DFT results

formula, space group, functional, result
TcFe2P, No. 82, DFT-r2SCAN, net magnetic moment 4.39 μB/formula unit
CsHS, P4/nmm, DFT-r2SCAN, total spin moment per formula unit 0.00 μB